Computed values

* orthorhombic MnCoPtNi [Pmmm], ε_biax = -0.75% in the (001) plane: MACE-MPA-0 (machine-learned potential) lowest zone-centre optic mode frequency (negative when imaginary) 146.1 cm⁻¹